Compound; Symmetry; Theory; Remark; net magnetic moment per f.u. [μ_B]
Nb3Re; P4/mmm; DFT (r2SCAN); -; 0.00
Ba2OBr2; Ibam, orthorhombic; DFT (r2SCAN); -; 0.00
Sr19Ga9N9; C2/m; r2SCAN+rVV10; the magnetic order is undecided; 0.4
SmBi3O4Cl4; Pmm2, orthorhombic; vdW-DF3-opt2; 4f moments left out; 0.00
InGaN2; I-42d, tetragonal; hybrid DFT (HSE06); -; 0.00
ZrCoRh2; P4/mmm, tetragonal; DFT-PBEsol; -; 0.00
Hf2Ta2B2C3; P-3m1; DFT (r2SCAN); -; 0.00
CsNaCdTe2; I-4m2; r2SCAN+rVV10; -; 0.00
Cu2CoSnS4; Fmm2; DFT (r2SCAN); -; 0.00
ThO2; Pnma, orthorhombic; DFT (r2SCAN); -; 0.00
BaSrMnSbO6; F-43m; DFT (r2SCAN); another spin order may be lower; 4.0
KMgAl2P3; Ama2; DFT (r2SCAN); -; 0.00
Er3GaO; Pm-3m, cubic; r2SCAN-L; another spin order may be lower; 7.49
CoMnCr4S8; F-43m, cubic; DFT (r2SCAN); -; 14.0
NaMgBi; P4/nmm, tetragonal; DFT (r2SCAN); -; 0.00
MnRhNiGa; F-43m, cubic; PBEsol+SOC; -; 4.43
Sr3EuIrO6; R-3c, rhombohedral; DFT (r2SCAN); -; 0.00
LiNiBe4; F-43m, cubic; DFT (r2SCAN); -; 0.00
GdCd4O(BO3)3; Cm, monoclinic; DFT-PBE; in its own antiferromagnetic order; 0.00
LuAlSnO5; Pbam; DFT (r2SCAN); -; 0.00
FeCoGa2; P4/mmm, tetragonal; DFT (r2SCAN); -; 0.00
K10MgSc8GeS20; P2/m; hybrid DFT (HSE06); -; 0.00
FeTi6SbO16; C2/m; r2SCAN+U; -; 0.00
TaAl2; P6/mmm; DFT (r2SCAN); -; 0.00